With r2SCAN+D4, we obtain for Nb2K4S11 (space group #29) a volume of the conventional unit cell (68 atoms) of 1757 Å³. Calculations on Ni2Rb3CsO4 (space group #38) with r²SCAN yield a unit-cell volume of 471.9 Å³ and a number of formula units Z of 2. With PBE+D4, we obtain for Au2Ag (space group P63/mmc) a volume of the unit cell (6 atoms) of 104.5 Å³. With r²SCAN, we obtain for BaHOBr (space group #186) a conventional cell volume of 189.6 Å³ and a number of atoms in the cell of 8. Calculations on Ni3Ir3Ge2Si (space group #189) with GGA-PBEsol yield a unit cell volume (Z = 1) of 113.7 Å³ and a volume per atom of 12.63 Å³. Calculations on Ni2Pt (space group #164) with GGA-PBEsol yield a unit cell volume (3 atoms) of 36.85 Å³ and a volume per atom of 12.28 Å³. With r2SCAN+rVV10, we obtain for HoLi3P2 (space group #164) a volume of the unit cell (Z = 1) of 94.50 Å³. Calculations on FeRhPtNi (space group Pmmm) with r²SCAN yield a unit cell volume (4 atoms) of 52.68 Å³ and a volume per atom of 13.17 Å³. Calculations on W8Ca7RaO32 (space group #81) with r2SCANh yield a unit cell volume (Z = 1) of 649.4 Å³. Calculations on PbBi2Se4 (space group R-3m) with vdW-DF-cx yield a unit cell volume (hexagonal axes, Z = 3) of 596.4 Å³ and a volume per atom of 28.40 Å³. With r²SCAN, we obtain for KB2F7 (space group #29) a cell volume of 540.4 Å³ and a number of formula units Z of 4. Calculations on Ni8La2SiGe (space group #71) with r²SCAN yield a cell volume V of 344.1 Å³ and a number of formula units Z of 2. With HSE, we obtain for IrTa (space group #63) a volume of the conventional unit cell of 131.1 Å³ and a number of formula units Z of 4. With r²SCAN, we obtain for Al5InP6 (space group #21) a volume of the conventional unit cell (24 atoms) of 509.9 Å³. With MACE-MPA-0 (machine-learned potential), we obtain for SmSF (space group #129) a conventional cell volume (6 atoms) of 105.1 Å³ and a volume per atom of 17.52 Å³. With r²SCAN, we obtain for UY3N4 (space group #221) a volume of the conventional unit cell of 117.4 Å³ and a number of atoms in the cell of 8. Calculations on MoTi2SiGe5 (space group #5) with GGA-PBEsol yield a cell volume V of 268.6 Å³ and a number of formula units Z of 2. With r2SCAN+rVV10, we obtain for LaPtAu (space group Pnma) a cell volume V (12 atoms) of 266.3 Å³. Calculations on BaCeC2O6F (space group #166) with r2SCAN+rVV10 yield a cell volume (hexagonal axes) of 835.6 Å³, a number of formula units Z of 6 and a volume per atom of 12.66 Å³. Calculations on ZrTiCN (space group #160) with MS-PBEl yield a unit cell volume (hexagonal axes) of 135.2 Å³, a number of atoms in the cell of 12 and a volume per atom of 11.27 Å³. With GGA-PBE, we obtain for marcasite-type OsP2 (space group Pnnm) a volume of the conventional unit cell of 89.70 Å³, a number of atoms in the cell of 6 and a volume per atom of 14.95 Å³. With r2SCAN+D4, we obtain for Li4SbS2Br3 (space group #12) a cell volume of 833.6 Å³ and a number of atoms in the cell of 40. With DFT-LDA, we obtain for Hg7SeTe6 (space group #160) a cell volume (hexagonal axes) of 1390 Å³ and a number of atoms in the cell of 42. Calculations on TcTi3O8 (space group #21) with r²SCAN yield a unit cell volume of 279.1 Å³ and a number of formula units Z of 2.